Computed values

| Formula | Space group | Functional | dNN(Ir–B) [angstrom] | dNN(Ir–Al) [angstrom] | dNN(Ti–B) [angstrom] |
|---|---|---|---|---|---|
| Ti2Ir5AlB2 | P4/mbm, #127 | r²SCAN | 2.18 | 2.57 | 2.60 |